DFT results

V2OsO6 in #136 was studied in PBE+U (remark: other calculations of this phase find no net moment), where its net moment equals 4.4 μB/formula unit. Within DFT-r2SCAN, VIr6Al5 in #71 is found to have a net moment of 0.00 μB/formula unit. Co8Fe4AlSi3 in Pm-3m was studied in DFT-r2SCAN (remark: another spin order may be lower), where its net moment equals 22.98 μB/formula unit. Within HSE06+D3(BJ), C26H12Br4FeO2S12 in C2/c (remark: another spin order may be lower) is found to have a net moment of 4.04 μB/formula unit. Within DFT-r2SCAN, BeAl2O4 in #227 is found to have a net moment of 0.00 μB/formula unit. Within r²SCAN+rVV10, ThSn2O4 in #139 is found to have a net moment of 0.00 μB/formula unit. Within DFT-PBEsol, YCu2Zn9 in #141 is found to have a net moment of 0.00 μB/formula unit. Within DFT-r2SCAN, Y2Pd3Sn5 in #36 is found to have a net moment of 0.00 μB/formula unit. Within DFT-r2SCAN, Hf6CN2 in C2/m is found to have a net moment of 0.00 μB/formula unit. Within r²SCAN+U+rVV10, VSbO5 in P21/c is found to have a net moment of 0.00 μB/formula unit. La2AuIn in #225 was studied in DFT-r2SCAN, where its net moment equals 0.00 μB/formula unit. Within DFT-r2SCAN, PdTi2S4 in #8 is found to have a net moment of 0.00 μB/formula unit. Within DFT-r2SCAN, CsAgF6 in #225 is found to have a net moment of 0.00 μB/formula unit. cubic Rb2TiF6 in #225 was studied in DFT-r2SCAN, where its net moment equals 0.00 μB/formula unit. Within r²SCAN0, Sr2LaAlO5 in #5 is found to have a net moment of 0.00 μB/formula unit. Within DFT-r2SCAN, Sr7NbSi2N9 in P21/m is found to have a net moment of 0.00 μB/formula unit.